Calculations on δ′-dititanium nitride with r2SCAN+rVV10+SOC yield a N(E) within ~0.4 eV of EF of 0.452 states/eV per atom.
Calculations on the (100) surface of SiAsSe (space group Pnna) (against: water) with r2SCAN+rVV10 yield a surface semi-local DFT ionization potential (IP) of 5.70 eV and a surface semilocal EA of 3.46 eV.
With r2SCAN, we obtain for Ba4 In1 Pd4 (space group P4_2/n) a ⟨q_Bader⟩(Ba) of 1.14 e, a ⟨q_Bader⟩(Pd) of -1.16 e and a ⟨q_Bader⟩(In) of 0.07 e.
Calculations on C10H6CdN12 (space group I4_1/amd) with r2SCAN+rVV10 yield an electron band mass of 6.90 m_0.
Calculations on Cu1 Th2 (space group I4/mcm) with r2SCAN yield a shear modulus of 30.6 GPa, a Young's modulus of elasticity of 80.8 GPa, a Poisson ratio of 0.32, a volumetric mass density of 11.5 g/cm^3, a bulk modulus −V(∂P/∂V) of 74.7 GPa and an elastic anisotropy index Aᵁ of 0.17.
Calculations on Au2 Sb1 Sn2 (space group Cmc2_1) with PBEsol yield a cell volume per atom of 26.3 Å³ per atom.
Calculations on an O-site vacancy (VO) in Ag2W2O7 (silver ditungstate) (space group P-1) (crystallographic site 2i, (x, y, z) = (0.17, 0.51, 0.7)) with r2SCAN with HSE06 band edges (remark: further charges may be stable) yield an E_ZPL (hole capture, initial charge 0) of 1.80 eV, a reorganization energy for hole capture by the q = 0 defect of 0.66 eV, a mean phonon energy ħω for hole capture at q = 0 of 46 meV, a Huang–Rhys factor S (lower bound, hole capture, q = 0) of 14.5, a classical hole capture barrier from the configuration coordinate diagram (initial charge 0) of 0.49 eV and an emission peak energy for radiative hole capture in charge state 0 of 1.14 eV.
With rVV10, we obtain for γ-titanium aluminide (space group P4/mmm) a m_spin(Ti) of 0.00 Bohr magnetons.